First-principles data

At the DFT-r2SCAN level, Cs2Cr2UO9(NO3)2 [P-1] shows a mean Bader atomic volume of cesium of 37.0 Å³, a mean Bader atomic volume of chromium of 7.3 Å³, a mean Bader atomic volume of uranium of 14.6 Å³, a mean Bader atomic volume of nitrogen of 5.7 Å³ and a mean Bader atomic volume of oxygen of 17.2 Å³. According to DFT-r2SCAN, hexagonal CsPb(CO3)F [#187] (remark: has imaginary modes) has a phonon ω_min (imaginary modes negative) of -98 cm^-1, a highest lattice vibrational frequency of 1480 cm^-1 and a highest zone-center longitudinal optical phonon frequency of 1480 cm^-1. At the PBE0 level, cubic UO2 [#225] shows a theoretical band gap Eg of 3.25 eV. As measured, it has a band gap of 1.87 eV (approximate value). At the r2SCAN+rVV10 level, monoclinic La6IrTe5 [#12] shows a theoretical band gap Eg of 0.00 eV. At the DFT-r2SCAN level, rhombohedral Ba2Pd6AlAs [#166] shows a fraction of incident sunlight absorbed by an opaque specimen of 48 %, a visible light transmittance of a 10 nm film of 27 %, a hyperbolic bandwidth of 0.00 eV and an average interband ε₂ between 800 and 2500 nm of 29. According to DFT-r2SCAN, trigonal BaMnO3 [#164] (remark: not the ground state) has a formation energy from the elements of -2.55 eV atom⁻¹. According to r2SCAN+rVV10, melt-quenched amorphous SiB:H (44 at.% Si, 18 at.% B and 38 at.% H, density 1.761 g/cm³) (remark: a learned potential made the glass; the alloy has partly unmixed) has a pressure in the simulation cell of 0.1 GPa. At the DFT-r2SCAN level, ZnAlAsS [R3m] (remark: signs depend on the cell's orientation) shows a piezo coefficient d15 of -0.7 pC/N, a piezo coefficient d22 of -0.4 pC/N, a piezo coefficient d31 of -0.6 pC/N and a piezo coefficient d33 of -0.9 pC/N. According to r2SCAN+U, monoclinic NiVO4 [#15] has a modulus of rigidity of 54 GPa and a Young modulus of 136 GPa. At the DFT-r2SCAN level, monoclinic Hf8C2N3 [#12] shows an imaginary part of the dielectric constant due to interband transitions at 3 eV of 11 and an imaginary part of the dielectric constant due to interband transitions at 5 eV of 7.7. According to DFT-r2SCAN, orthorhombic NiRh3As2 [#72] has a maximum ρλ over the transport axes of 17.7 ×10⁻¹⁶ Ω m². According to DFT-r2SCAN, tetragonal Dy2Au2In [#127] has a second-order elastic constant C11 of 130 GPa, a second-order elastic constant C12 of 75.9 GPa, a second-order elastic constant C13 of 75.1 GPa, a second-order elastic constant C33 of 116 GPa, a second-order elastic constant C44 of 46.3 GPa and a second-order elastic constant C66 of 40.6 GPa.